First-principles data

Crystal & Symmetry & System & Method & Result \\
\hline
Cu2Mg28AlO28(AsO4) & Cmmm & no spin & r²SCANh & ρ 3.94 g/cm³ \\
AgCu$_{3}$ & C2/m, monoclinic & - & GGA-PBEsol & density of electronic states g(E) within roughly 0.2 eV on either side of the Fermi level 0.290 states/eV per atom; average v$_{F}$ 10.23 10⁵ m/s \\